{"compound": "AgCaI₃", "space_group": "#167", "method": "r2SCAN+rVV10", "volume per atom [A^3/atom]": 37.6}
{"compound": "ordered InP₀.₅As₀.₅", "space_group": "#156", "system": "-1% [0001] uniaxial strain", "method": "GFN1-xTB (tight binding)", "volume per atom [A^3/atom]": 27.2}
{"compound": "BaK₄P₂Se", "space_group": "#140", "method": "r2SCAN+rVV10", "net magnetization [Bohr magnetons per atom]": 0.00}
{"compound": "NiO₃V", "space_group": "#9", "method": "r2SCAN+U", "D_calc [g/cm3]": 5.36, "decomposition energy ΔE_d (compound minus competing phases) [meV/atom]": 46}
{"compound": "BiCd₂Li", "space_group": "#123", "method": "r²SCAN", "ΔH_f [eV atom⁻¹]": -0.16}
{"compound": "Cs3BO3", "space_group": "Pbam", "method": "r²SCAN", "ΔH_f [eV atom⁻¹]": -2.04}
{"compound": "C₂HfSi", "space_group": "#115", "method": "PBE", "ΔH_f [eV atom⁻¹]": 0.02}
{"compound": "tungsten dinitride", "space_group": "#187", "system": "(0001) face", "method": "HSE06, with the vacuum from r2SCAN+rVV10", "surface HSE06 ionisation potential (IP) [eV]": 6.80, "HSE06 electron affinity of the most stable surface [eV]": 5.13}